Calculated properties

Calculations on MgZn3O4 in P3m1 with AM05 yield a cell volume of 95.89 Å³ and a number of formula units Z of 1.